First-principles data

B1 quicklime, ion: H, by: interstitial, directions: 1 by r2SCAN (on a learned potential's structures, which DFT didn't relax again where its forces were small, with any size correction from that potential's own relaxations) => migration barrier for interstitial H along the easiest path 0.65 eV
tetragonal RbI2 (I4/mmm) by r2SCAN+rVV10 => vibrational free energy (50 K) 8 meV/atom, vibrational free energy (100 K) -6 meV/atom, vibrational free energy (200 K) -49 meV/atom, vibrational free energy (298 K) -104 meV/atom, vibrational free energy (600 K) -318 meV/atom, vibrational free energy (1000 K) -662 meV/atom
triclinic Cr2MoSiO6 (P1) by r2SCAN+U => rms displacement along one axis at 0 K (Cr) 0.038 Å, rms displacement along one axis at 0 K (Mo) 0.031 Å, rms displacement along one axis at 0 K (Si) 0.040 Å, rms displacement along one axis at 0 K (O) 0.050 Å
Ba2TmNbO6 (Fm-3m), N on O's site, in the growth that favours it most by r2SCAN with HSE06 band edges (remark: further charges may be stable) => formation energy with Fermi level at valence band top (charge 0) 2.10 eV, formation energy with Fermi level at valence band top (charge -1) 3.83 eV
BiIn7Ga24O48 (Cm) by B3LYP => calculated band gap 2.71 eV
triclinic Co2Ti3Sb(PO4)6 (P1) by r2SCAN+U => elastic constant (C11) 159 GPa, elastic constant (C12) 71.0 GPa, elastic constant (C13) 83.8 GPa, elastic constant (C22) 197 GPa, elastic constant (C23) 84.3 GPa, elastic constant (C33) 190 GPa
Ti2WO6 (C2/m), neutral O vacancy, site 8j at 0.17 0.17 0.76, O-rich by r2SCAN+U => change of net moment 2 μB
orthorhombic CH3Cl3Sn (Pnma), under an applied pressure of 3 GPa by rVV10 => mean electron mass 0.63 electron masses
Mg2Hf2Zr (I4/mmm), neutral Mg vacancy, 25-atom cell by MS-B86bl => density of states within about 0.4 eV of the Fermi level 0.780 states/eV per atom
Rh2P(111) [Fm-3m] on a TaSe3(001) [P21/m] substrate by r2SCAN+rVV10 => work of separation 1.28 J/m², shortest distance across 2.46 Å, contact potential -0.84 eV
CaAlSnH (P3m1) by HSE06 hybrid DFT => volume 20.6 Å³ per atom
Zr2Nb4Fe7 (R-3m), double counting: fixed, bands: pbesol, kelvin: 600 by PBEsol+DMFT at 600 K with a fixed double counting => magnetic ions' share of the states at the poorer edge of the gap by DMFT, taken as 0 if there is no gap or a wide band sets it 0.00 %
orthorhombic BaP2O4H4 (Ccce), -1% uniaxial strain parallel to [001] by r2SCAN+D3(BJ) => calculated band gap 5.57 eV
monoclinic Ba2Mg6Zn (C2/m) by r2SCAN meta-GGA => resistivity times mean free path along worst axis 21.9 ×10⁻¹⁶ Ω m²
4H-silicon carbide, vacancy on the Si sublattice adjacent to an Al-for-Si substitution by HSE06 hybrid DFT (remark: Al_Si–v_Si(-4) may not be converged; Al_Si–v_Si can rearrange into a lower defect) => net spin moment (charge -4) 1 μB
rhombohedral La2CCl (R-3m) by r2SCAN meta-GGA => elastic constant (C11) 116 GPa, elastic constant (C12) 39.6 GPa, elastic constant (C13) 49.9 GPa, elastic constant (C33) 99.1 GPa, elastic constant (C44) 41.4 GPa, elastic constant (C14) 15.8 GPa
orthorhombic Ca5MgAu6 (Immm) by r2SCAN meta-GGA => interband ε2 (3 eV) 5.4, interband ε2 (5 eV) 4.4
hexagonal YAuO2 (P63/mmc), -3% uniaxial strain parallel to [11-20] by DFT (PBEsol) => static permittivity 11.7
tetragonal Sc3S4 (I4/mmm) by r2SCAN meta-GGA => mean Bader charge (Sc) 1.79 e, mean Bader charge (S) -1.34 e
monoclinic hafnia, native O interstitial adjacent to a S-for-O substitution by HSE06 hybrid DFT (remark: S_O–O_i(0) has rearranged away from the named sites) => transition level above valence band (0/-2) 3.19 eV, transition level below conduction band (0/-2) 2.50 eV
tetragonal AgCu2NbSe4 (P-42m), holes by HSE06+SOC => Seebeck coefficient at 900 K (doping 1e+18 per cm³) 691 μV/K, Seebeck coefficient at 900 K (doping 1e+19 per cm³) 493 μV/K, Seebeck coefficient at 900 K (doping 1e+20 per cm³) 299 μV/K, Seebeck coefficient at 900 K (doping 1e+21 per cm³) 129 μV/K
Sn4Ge11Si (P3m1), neutral Ge-on-Sn antisite (site 1 of 4), 48-atom cell by DFT-LDA => density of states within about 0.4 eV of the Fermi level 0.150 states/eV per atom
Mn4Ir7Ge6 (Im-3m) by r2SCAN+SOC => orbital moments (spins along a, Mn) 0.024 μB, orbital moments (spins along a, Ge) 0.002 μB
Cu2FeF6 (P21/c) by r2SCAN+U => distance to the next valence band of its spin 0.00 eV